Simulation summary

Crystal & Space group & Case & Functional & Rate at which polar phonons scatter electrons in the pure crystal at 600 K [per ps] & Seebeck coefficient with 10¹⁹ electrons per cm³ at 600 K by AMSET [μV/K] \\
\hline
Li$_3$PbSb$_3$Te$_7$ & R3, rhombohedral & temperature: 600, bands: hse06, carriers: electrons, doping: 19 & AMSET without the carriers' screening of phonons (r2SCAN's bands fitted to HSE06's, with spin-orbit coupling) & 103.7 & -354 \\